According to r2SCAN meta-GGA, PbHgY in P6̄2m has a volume of the unit cell of 241.3 Å³ and a number of formula units Z of 3.
According to r2SCAN+rVV10, ReMo2S3Se2Te in Cm has a volume of the conventional unit cell (18 atoms) of 363.6 Å³.
At the rev-vdW-DF2 level, spinel MnCr2S4 in Fd-3m shows a volume of the conventional unit cell (Z = 8) of 993.4 Å³ and a volume per atom of 17.74 Å³.
At the DFT (PBEsol) level, B₃PAsSb in Cm shows a volume of the unit cell (Z = 2) of 169.2 Å³.